We ran DFT (r2SCAN) on Ni5PdAl6 (space group Cmmm) and found that its ε2 at 3 eV excluding the intraband (Drude) term is 14 and its ε2 at 5 eV excluding the intraband (Drude) term is 8.4.

We ran DFT (r2SCAN) on cubic Ru1 Ta2 W1 (space group Fm-3m) and found that its ε2 at 3 eV excluding the intraband (Drude) term is 27 and its ε2 at 5 eV excluding the intraband (Drude) term is 18.

When orthorhombic Ga1 Ni4 Y1 (space group Cmmm) is calculated with DFT (r2SCAN), the ε2 at 0.5 eV excluding the intraband (Drude) term is 95, the ε2 at 0.75 eV excluding the intraband (Drude) term is 61, the ε2 at 1 eV excluding the intraband (Drude) term is 44, the ε2 at 1.25 eV excluding the intraband (Drude) term is 32, the ε2 at 1.5 eV excluding the intraband (Drude) term is 25 and the ε2 at 2 eV excluding the intraband (Drude) term is 19.

We ran DFT (r2SCAN) on orthorhombic Co1 P1 W1 (space group Pnma) and found that its ε2 at 0.5 eV excluding the intraband (Drude) term is 48, its ε2 at 0.75 eV excluding the intraband (Drude) term is 42, its ε2 at 1 eV excluding the intraband (Drude) term is 37, its ε2 at 1.25 eV excluding the intraband (Drude) term is 28, its ε2 at 1.5 eV excluding the intraband (Drude) term is 24 and its ε2 at 2 eV excluding the intraband (Drude) term is 28.